Computed values

When NaCl-type chromium monotelluride is calculated with DFT-PBEsol, the electrical resistivity due to phonon scattering at 300 K along the least resistive direction is 18.08 μΩ cm, the average phonon-limited current spin polarization is 28 %, the abs(mean current spin polarization), e–ph scattering only is 28 % and the phonon-limited current spin polarization P, maximized over direction is 28 %. We ran DFT-r2SCAN on Sr2Pd2Au15 [R-3m, #166] and found that its electrical resistivity due to phonon scattering at 300 K along the least resistive direction is 8.83 μΩ cm.